First-principles data

| Crystal | Space group | Functional | Result |
|---|---|---|---|
| Sr2FeWO6 | P21/c | r2SCAN+U | cell volume 253.8 Å³; number of atoms in the cell 20; volume per atom 12.69 Å³ |
| Cs$_{2}$Tl$_{2}$IrO$_{4}$ | C2/m | r2SCAN+rVV10 | cell volume 403.7 Å³; number of atoms in the cell 18; volume per atom 22.43 Å³ |
| rocksalt CaTe | - | PET-OMAD-S (machine-learned potential) | cell volume (Z = 4) 249.1 Å³ |
| SnSeTe | I2$_{1}$2$_{1}$2$_{1}$ | HSE06 | cell volume 448.4 Å³; number of atoms in the cell 12 |
| Y$_{3}$PdZn$_{2}$ | P$\bar{3}$m1 | r2SCAN+SOC | cell volume 132.9 Å³; number of formula units Z 1 |
| Ti$_{2}$ZrC$_{3}$ | I4/mmm | PET-OMAD-S (machine-learned potential) | cell volume 131.4 Å³; number of atoms in the cell 12 |
| Cd$_{12}$Zn$_{4}$TeS$_{15}$ | R3m | r2SCANh | cell volume (hexagonal axes) 2327 Å³; number of atoms in the cell 96 |
| YSc4GaN6 | Cm | SevenNet-0+D3(BJ) (machine-learned potential) | cell volume 277.6 Å³; number of atoms in the cell 24 |
| GaSc$_{4}$N$_{5}$ | R$\bar{3}$m | PET-OMAD-S (machine-learned potential) | cell volume (hexagonal axes) 323.5 Å³; number of formula units Z 3; volume per atom 10.78 Å³ |
| Na2Nb4O11 | R3c | r²SCAN | cell volume (hexagonal axes, 102 atoms) 1232 Å³; volume per atom 12.08 Å³ |
| MgTi$_{2}$Mo | P4/mmm | PET-OMAD-S (machine-learned potential) | cell volume (Z = 1) 68.96 Å³; volume per atom 17.24 Å³ |
| IrPt | P4/nmm | r²SCAN | cell volume 59.08 Å³; number of atoms in the cell 4 |
| BaSrZrSnO6 | P4/mmm | rigid-ion Morse (force field) | cell volume 283.8 Å³; number of atoms in the cell 20 |
| GaP | P6$_{3}$/mmc | LDA | cell volume (4 atoms) 65.99 Å³ |
| BaPbBr$_{4}$ | P4/mmm | r2SCAN+rVV10 | cell volume 209.9 Å³; number of formula units Z 1; volume per atom 34.98 Å³ |
| Ag2CuSn | Pmm2 | LDA | cell volume 129.9 Å³; number of atoms in the cell 8 |
| Na$_{5}$Ir$_{2}$(HF$_{2}$)F$_{10}$ | C2 | r²SCAN | cell volume 521.6 Å³; number of formula units Z 2 |
| β-Ti$_{3}$Au | - | vdW-DF3-opt2 | cell volume (Z = 2) 129.8 Å³ |
| Ir4CuAl5 | P4/mmm | PET-MAD-S 1.6 (machine-learned potential) | cell volume 133.7 Å³; number of formula units Z 1 |
| FeCoNi2 | P4/mmm | GAM | cell volume (Z = 1) 45.32 Å³ |
| La$_{3}$Co$_{2}$Sn$_{3}$ | C2/m | r²SCAN | cell volume (16 atoms) 396.8 Å³ |
| AgZn$_{3}$Ga | Cmcm | r²SCAN | cell volume (Z = 4) 313.2 Å³ |
| Na2LiScF6 | Fm-3m | PET-MAD-S 1.6 (machine-learned potential) | cell volume (Z = 4) 492.2 Å³ |
| Pt$_{4}$SiGe$_{3}$ | Pm | MACE-MPA-0 (machine-learned potential) | cell volume 130.9 Å³; number of atoms in the cell 8 |
| Mn$_{2}$FeGe$_{3}$ | Cmmm | r²SCAN | cell volume (Z = 2) 178.3 Å³ |
| MgNi$_{3}$Zn$_{3}$O$_{8}$ | R$\bar{3}$m | PBE+U | cell volume (hexagonal axes, Z = 3) 449.6 Å³ |
| ReIr$_{3}$ | P6$_{3}$/mmc | PBEsol | cell volume (Z = 2) 112.8 Å³ |
| CeV$_{2}$O$_{7}$ | Cmc2$_{1}$ | r2SCAN+U | cell volume (40 atoms) 480.8 Å³ |
| LuCrAsS | P4/nmm | PBEsol | cell volume (8 atoms) 151.9 Å³ |
| ThH2Se | Pmmn | r²SCAN | cell volume (8 atoms) 119.1 Å³ |
| AgGaSnSiP$_{4}$ | I$\bar{4}$ | r²SCAN | cell volume (16 atoms) 342.9 Å³ |
| TaNbFe | Imma | vdW-DF-cx | cell volume 185.1 Å³; number of formula units Z 4; volume per atom 15.42 Å³ |